Calculated properties

Compound & Symmetry & Method & Remark & Energy of mixing from La6SbBi5 and La6SbAs5 in the C2/m structure [meV/atom] \\
\hline
La6SbBi3As2 & C2 & r2SCAN & doubtful: it includes the strain energy of another functional's geometry & 25.39 \\